formula	symmetry	case	functional	remark	result
DyOF	R-3m	S_{F}	r2SCAN with HSE06 band edges	further charges may be stable	zero-phonon transition energy for electron capture by the q = 0 defect 4.46 eV; reorganisation energy λ for electron capture by a centre of charge 0 1.17 eV; mean phonon energy ħω for electron capture at q = 0 50 meV; lower-bound Huang-Rhys factor for capture of an electron by the defect with charge 0 23.4; classical electron capture barrier ΔEb (initial charge 0) 2.31 eV; peak emission energy Eem for electron capture at charge 0 (if radiative) 3.29 eV
Cd4Te3Se	P-43m	Se on Cd's site	r2SCAN+rVV10 with HSE06 band edges	-	zero-phonon energy for hole capture at a centre of charge -2 1.20 eV; relaxation energy for hole capture in charge state -2 0.44 eV; average phonon energy for hole capture in charge state -2 9 meV; S (Huang–Rhys, lower bound) for h⁺ capture at q = -2 48.0; classical hole capture barrier (q = -2) 0.33 eV; photoluminescence peak energy for radiative recombination of a valence-band hole with the defect in charge state -2 0.76 eV
InZnAgTe3	Cm	V_{Zn}	r2SCAN+rVV10 with HSE06 band edges	further charges may be stable	zero-phonon transition energy for electron capture by the q = -1 defect 0.71 eV; reorganisation energy λ for electron capture by a centre of charge -1 0.07 eV; peak emission energy Eem for electron capture at charge -1 (if radiative) 0.65 eV; emission bandwidth at 300 K for electron capture by a center of charge -1 0.14 eV
wurtzite AlN	P63mc	interstitial Ti	HSE06	-	zero-phonon transition energy for electron capture by the q = +3 defect 3.40 eV; reorganisation energy λ for electron capture by a centre of charge +3 0.85 eV; peak emission energy Eem for electron capture at charge +3 (if radiative) 2.55 eV; emission bandwidth at 300 K for electron capture by a center of charge +3 0.67 eV
ordered Ga0.8Al0.2Sb	R3m	O_{Sb}, site 3a at 0 0 0.85	r2SCAN+rVV10 with HSE06 band edges	-	zero-phonon transition energy for electron capture by the q = +1 defect 0.59 eV; reorganisation energy λ for electron capture by a centre of charge +1 0.16 eV; mean phonon energy ħω for electron capture at q = +1 13 meV; lower-bound Huang-Rhys factor for capture of an electron by the defect with charge +1 12.3; classical electron capture barrier ΔEb (initial charge +1) 0.28 eV; peak emission energy Eem for electron capture at charge +1 (if radiative) 0.43 eV
chalcopyrite CdSiAs2	-	V_{As}	r2SCAN with HSE06 band edges	-	zero-phonon transition energy for electron capture by the q = 0 defect 0.95 eV; reorganisation energy λ for electron capture by a centre of charge 0 0.16 eV; mean phonon energy ħω for electron capture at q = 0 31 meV; lower-bound Huang-Rhys factor for capture of an electron by the defect with charge 0 5.1; classical electron capture barrier ΔEb (initial charge 0) 0.97 eV; peak emission energy Eem for electron capture at charge 0 (if radiative) 0.79 eV
AlCuS2	P-4m2	Gd_{Cu}	r2SCAN with HSE06 band edges	further charges may be stable	zero-phonon energy for hole capture at a centre of charge 0 1.44 eV; relaxation energy for hole capture in charge state 0 0.70 eV; average phonon energy for hole capture in charge state 0 30 meV; classical hole capture barrier (q = 0) 0.20 eV; photoluminescence peak energy for radiative recombination of a valence-band hole with the defect in charge state 0 0.75 eV; PL FWHM (300 K, hole capture, initial charge 0) 0.47 eV
SrCa3Hf4O12	Pm	Al on Hf's site, site 2c at 0.99 0.25 0.46	r2SCAN with HSE06 band edges	further charges may be stable	zero-phonon transition energy for electron capture by the q = 0 defect 4.79 eV; reorganisation energy λ for electron capture by a centre of charge 0 1.29 eV; mean phonon energy ħω for electron capture at q = 0 56 meV; lower-bound Huang-Rhys factor for capture of an electron by the defect with charge 0 23.1; classical electron capture barrier ΔEb (initial charge 0) 2.36 eV; peak emission energy Eem for electron capture at charge 0 (if radiative) 3.50 eV